DFT results

PBE run on rhombohedral Zr2MnCoSe2 (zirconium manganese cobalt selenide) (space group R3m, no. 160) finished: unit cell volume (hexagonal axes) = 302.8 Å³, number of formula units Z = 3
PBEsol run on orthorhombic MgTaVO6 (magnesium tantalum vanadium oxide) (space group Amm2, no. 38) finished: unit cell volume = 281.7 Å³, number of atoms in the cell = 18
r2SCAN run on Hf2Ti2C3S (space group P63/mmc) finished: cell volume V (16 atoms) = 200.5 Å³, volume per atom = 12.53 Å³
r2SCAN run on hexagonal TiCo6Ge3Si3 (space group P-6m2, no. 187) finished: volume of the unit cell = 156.0 Å³, number of atoms in the cell = 13, volume per atom = 12.00 Å³